DFT results

## C₁₄H₁₄CuN₈O₁₂ (space group P1̄, No. 2)
r2SCAN+rVV10 results
energy of formation: -0.28 eV per atom

## Ag1 As1 O2 (space group C2, No. 5)
r2SCAN results
energy of formation: -0.89 eV per atom

## Tl₂AgVBr₆ (thallium silver vanadium bromide) (space group P1̄, No. 2)
r2SCAN+U+rVV10 results
energy of formation: -0.88 eV per atom

## TiS (space group P63/mmc)
LDA results
energy of formation: -1.67 eV per atom
measured: formation enthalpy = -65 kcal/mol (298 K)

## K2InBiI6 (space group R3)
PBEsol results
energy of formation: -1.04 eV per atom

## CoNi₄Al₅ intermetallic (space group P4/mmm, No. 123)
r2SCAN results
energy of formation: -0.65 eV per atom

## PuO3 (space group Pm-3m)
r2SCAN results
energy of formation: -2.46 eV per atom

## Co₃As (cobalt arsenide) (space group Pm3̄n, No. 223)
SevenNet-0 (machine-learned potential) results
energy of formation: 0.05 eV per atom

## LiBa₃Tc₂O₉ (lithium barium technetium oxide) (space group P3̄m1, No. 164)
r2SCAN results
energy of formation: -2.42 eV per atom

## Ga1 Ir1 Pd1 Sn1 Sr1 (space group P4/nmm, No. 129)
r2SCAN results
energy of formation: -0.66 eV per atom

## MgTiCu₂ intermetallic (space group P4/mmm, No. 123)
r2SCAN results
energy of formation: -0.08 eV per atom

## TaNb₂ intermetallic (space group Cmmm, No. 65)
PET-OMat-S (machine-learned potential) results
energy of formation: 0.00 eV per atom

## chalcopyrite CaGeN₂
HSE06+D3 results
energy of formation: -0.83 eV per atom

## In2 O6 Si1 Zn1 (space group R3, No. 146)
WC results
energy of formation: -1.92 eV per atom

## As1 Au1 Cl6 Fr2 (space group Fm3̄m, No. 225)
r2SCAN+rVV10 results
energy of formation: -1.34 eV per atom

## CsRb₂EuF₆ (cesium rubidium europium fluoride) (space group C2/m, No. 12)
r2SCAN results
energy of formation: -3.33 eV per atom

## CoGe (cobalt germanide) (space group P6̄2m, No. 189)
PBEsol results
energy of formation: -0.30 eV per atom

## Y4In (space group I4/m)
r2SCAN results
energy of formation: -0.20 eV per atom

## CaWO4 (space group I41/a)
MS2 results
energy of formation: -2.71 eV per atom
measured: formation enthalpy = -392.5 kcal/mol (298 K)

## Mn₃FeGe₂ (manganese iron germanide) (space group Cm, No. 8)
r2SCAN results
energy of formation: -0.07 eV per atom

## Ag1 Al1 S1 Te1 (space group I2₁2₁2₁, No. 24)
r2SCAN+rVV10 results
energy of formation: -0.61 eV per atom

## Ca₂MnF₆ (calcium manganese fluoride) (space group P4₂/mnm, No. 136)
r2SCAN+U results
energy of formation: -3.76 eV per atom

## Au1 Ca2 Cl1 O2 (space group R3̄m, No. 166)
r2SCAN results
energy of formation: -2.36 eV per atom

## Co2O3 (space group Ia-3)
PBEsol results
energy of formation: -1.03 eV per atom